Computed values

WFe4 [I4/m, tetragonal]
functional: r2SCAN
remark: doubtful
cell volume: 111.7 Å³
number of formula units Z: 2

SrMg2N2 [P-3m1, trigonal]
functional: r2SCAN
volume of the conventional unit cell: 71.65 Å³
number of formula units Z: 1

In2W2O7 [C2/c, monoclinic]
functional: HSE06
unit cell volume (Z = 4): 678.0 Å³
volume per atom: 15.41 Å³

BaCaPt2N2 [P-4m2, tetragonal]
functional: LDA
volume of the conventional unit cell: 107.0 Å³
number of formula units Z: 1

CaCu4In [F-43m, cubic]
functional: r2SCAN
cell volume V: 371.1 Å³
number of atoms in the cell: 24
volume per atom: 15.46 Å³

TiO2 [P6422, hexagonal]
functional: Buckingham (force field)
unit cell volume (Z = 3): 192.6 Å³

MgHf5Rh6 [Immm, orthorhombic]
functional: r2SCAN
unit-cell volume (24 atoms): 405.8 Å³

Be5Hf [P6/mmm, hexagonal]
functional: PBEsol
conventional cell volume (6 atoms): 59.40 Å³

Hf3TiRh4As4 [P-43m, cubic]
functional: PBEsol
cell volume V: 212.5 Å³
number of atoms in the cell: 12

Sb6SeTe8 [C2/m, monoclinic]
functional: HSE06+D3
unit-cell volume (Z = 2): 948.7 Å³
volume per atom: 31.62 Å³

CoGe2 [Cmce, orthorhombic]
functional: PET-MAD-S 1.6 (machine-learned potential)
unit-cell volume: 336.9 Å³
number of atoms in the cell: 24

In2AlBO6 [R32, rhombohedral]
functional: PBE
cell volume V (hexagonal axes): 352.3 Å³
number of atoms in the cell: 30

MgZn2O3 [Imm2]
functional: PBE
conventional cell volume (12 atoms): 147.3 Å³
volume per atom: 12.28 Å³

AgZn5 [P-62m, hexagonal]
functional: LDA
volume of the unit cell (Z = 1): 80.06 Å³
volume per atom: 13.34 Å³

Mn6Pt5Ni [Pmmm, orthorhombic]
functional: PBE
unit cell volume (12 atoms): 176.6 Å³

AgBS2 [C2/c]
functional: HSE06+D3
unit cell volume: 315.4 Å³
number of formula units Z: 4

SeO2 [P1, triclinic]
functional: optB88-vdW
unit cell volume (Z = 2): 97.06 Å³
volume per atom: 16.18 Å³

HgCdSiTe4 [I-4, tetragonal]
functional: r2SCAN
unit cell volume: 463.5 Å³
number of formula units Z: 2
volume per atom: 33.11 Å³

CuPt-ordered Ga2AsSb [R3m, rhombohedral]
functional: PBE
unit cell volume (hexagonal axes): 329.0 Å³
number of atoms in the cell: 12

Li8Sr2Ga9 [R-3m, rhombohedral]
functional: r2SCAN
cell volume (hexagonal axes): 1064 Å³
number of atoms in the cell: 57
volume per atom: 18.66 Å³

ZnGa2S2Te2 [P1, triclinic]
functional: PBEsol
unit cell volume (Z = 1): 174.9 Å³

Li2BeH4 [Fd-3m, cubic]
functional: r2SCAN
unit cell volume (56 atoms): 1024 Å³
volume per atom: 18.28 Å³

BaPdHgGa [R3m, rhombohedral]
functional: PET-MAD-S 1.6 (machine-learned potential)
unit cell volume (hexagonal axes): 310.0 Å³
number of formula units Z: 3
volume per atom: 25.84 Å³

Y2ScInN4 [Cmmm]
functional: PBEsol
volume of the conventional unit cell: 210.6 Å³
number of formula units Z: 2

Pd6Ag3AuSn2 [Cm]
functional: r2SCAN
unit cell volume (24 atoms): 397.0 Å³
volume per atom: 16.54 Å³

C7H2F5NO [P21/c, monoclinic]
functional: r²SCAN+rVV10
unit cell volume (Z = 4): 699.5 Å³
volume per atom: 10.93 Å³

FrCu3S2 [P-3m1, trigonal]
functional: PBEsol
unit cell volume: 162.8 Å³
number of atoms in the cell: 6

β-Cu2HgI4
functional: PBEsol
volume of the unit cell (Z = 2): 444.7 Å³
volume per atom: 31.76 Å³

Sc3BN [R-3m, rhombohedral]
functional: PBEsol
conventional cell volume (hexagonal axes, Z = 6): 441.6 Å³

AgGaO2 [P4/mmm]
functional: LDA
volume of the conventional unit cell: 48.09 Å³
number of atoms in the cell: 4
volume per atom: 12.02 Å³

NiBe7B2 [I4/mmm, tetragonal]
functional: r2SCAN
volume of the unit cell (Z = 2): 161.6 Å³

Mg2PtBi [P4/mmm, tetragonal]
functional: r2SCAN
conventional cell volume: 84.12 Å³
number of atoms in the cell: 4